DFT results

Task: estimate the DFT-r2SCAN result for orthorhombic Mg₂Cu (space group No. 70).
Answer: cell volume 848.1 Å³ and number of formula units Z 16

Q: What does DFT-PBEsol give for monoclinic Rh₄As₄Te₃S (space group No. 8)?
A: The unit cell volume is 461.8 Å³ and the number of formula units Z is 2.

Task: estimate the DFT-HSE06 result for trigonal VW₃C₂N₂ (space group No. 156).
Answer: unit cell volume (8 atoms) 78.20 Å³

Q: What does DFT-PBEsol give for tetragonal Sr₈Ca (space group No. 139)?
A: The unit cell volume (Z = 2) is 909.6 Å³.

Q: What does DFT-r2SCAN give for tetragonal In₂GaAlAs₄ (space group No. 121)?
A: The unit-cell volume is 408.2 Å³ and the number of formula units Z is 2.

Task: estimate the MS0 result for cubic Li₂CdSn (space group No. 216).
Answer: cell volume V 299.3 Å³, number of atoms in the cell 16 and volume per atom 18.71 Å³

Q: What does MACE-MPA-0 (machine-learned potential) give for cubic Mo₃Ag (space group No. 221)?
A: The cell volume is 63.76 Å³ and the number of formula units Z is 1.

Task: estimate the revPBE result for TiO2 (space group C2221).
Answer: volume of the conventional unit cell (Z = 8) 598.0 Å³

Task: estimate the DFT-r2SCAN result for NdHfAl2 (space group Pbcm).
Answer: cell volume V 1854 Å³ and number of atoms in the cell 80

Q: What does BEEF-vdW give for InVO₄-V?
A: The conventional cell volume is 138.4 Å³ and the number of formula units Z is 2.

Q: What does DFT-PBEsol give for cubic Na₇LiTe₄ (space group No. 215)?
A: The cell volume V is 368.4 Å³, the number of formula units Z is 1 and the volume per atom is 30.70 Å³.

Q: What does HISS+SOC give for trigonal ScLiS₂ (space group No. 156)?
A: The unit cell volume (Z = 1) is 77.68 Å³ and the volume per atom is 19.42 Å³.

Q: What does DFT-r2SCAN give for hexagonal Ca₃Au₂In₃ (space group No. 189)?
A: The conventional cell volume is 203.0 Å³ and the number of formula units Z is 1.

Q: What does DFT-r2SCAN give for Ba2SnO4 (space group Fddd)?
A: The unit cell volume is 1131 Å³, the number of atoms in the cell is 56 and the volume per atom is 20.19 Å³.

Task: estimate the DFT-r2SCAN result for cubic Fe₂Ru₃RhSn₂ (space group No. 224).
Answer: cell volume 237.4 Å³, number of formula units Z 2 and volume per atom 14.84 Å³

Q: What does DFT (LDA) give for rhombohedral As₂S₂Se (space group No. 166)?
A: The unit cell volume (hexagonal axes, Z = 3) is 305.4 Å³.

Q: What does SevenNet-l3i5 (machine-learned potential) give for tetragonal PbHfO₃ (space group No. 99)?
A: The unit cell volume is 72.62 Å³, the number of formula units Z is 1 and the volume per atom is 14.52 Å³.

Task: estimate the DFT-r2SCAN result for trigonal Pb₂SnS₂Te (space group No. 156).
Answer: conventional cell volume 170.5 Å³, number of atoms in the cell 6 and volume per atom 28.42 Å³

Task: estimate the DFT-r2SCAN result for trigonal Ba₂ScAl₃O₈ (space group No. 143).
Answer: volume of the unit cell (14 atoms) 220.6 Å³ and volume per atom 15.76 Å³

Q: What does DFT-r2SCAN give for ZrTiSn (space group P4/nmm)?
A: The volume of the unit cell (6 atoms) is 125.8 Å³.

Task: estimate the PET-OMat-S (machine-learned potential) result for hexagonal NbN (space group No. 186).
Answer: conventional cell volume (4 atoms) 53.75 Å³

Q: What does r²SCAN+U give for hexagonal BiCrO₄ (space group No. 180)?
A: The unit cell volume (Z = 3) is 301.0 Å³ and the volume per atom is 16.72 Å³.

Task: estimate the r²SCAN+U result for trigonal MnFeF₆ (space group No. 147).
Answer: unit cell volume (Z = 3) 360.0 Å³

Task: estimate the N12 result for beta-RbSiH₃.
Answer: unit cell volume 182.8 Å³ and number of atoms in the cell 10

Q: What does DFT-r2SCAN give for tetragonal Co₂SnGeS₆ (space group No. 101)?
A: The unit-cell volume is 455.8 Å³ and the number of formula units Z is 2.

Q: What does DFT-r2SCAN give for rhombohedral Fe₄Ni (space group No. 166)?
A: The cell volume V (hexagonal axes) is 174.8 Å³ and the number of atoms in the cell is 15.

Q: What does r²SCAN+rVV10 give for triclinic Nb₃Se₈Br₄ (space group No. 2)?
A: The unit cell volume (Z = 2) is 794.7 Å³.

Q: What does revTPSS give for cubic MnTe (space group No. 225) (remark: not the ground state)?
A: The unit cell volume is 187.9 Å³ and the number of atoms in the cell is 8.

Q: What does DFT-r2SCAN give for cubic Ta₆PtAg (space group No. 200)?
A: The volume of the unit cell is 139.5 Å³ and the number of formula units Z is 1.

Task: estimate the PET-MAD-S 1.6 (machine-learned potential) result for monoclinic ordered In₀.₅Al₀.₂₅Ga₀.₂₅Te₀.₂₅Se₀.₇₅ (space group No. 8).
Answer: unit-cell volume 462.3 Å³, number of atoms in the cell 16 and volume per atom 28.90 Å³

Task: estimate the MS-PBEl result for hexagonal SrAuP (space group No. 187).
Answer: unit cell volume (Z = 1) 70.77 Å³ and volume per atom 23.59 Å³

Task: estimate the r²SCAN+rVV10 result for tetragonal Ti₂O₃F (space group No. 123).
Answer: unit-cell volume 62.46 Å³, number of atoms in the cell 6 and volume per atom 10.41 Å³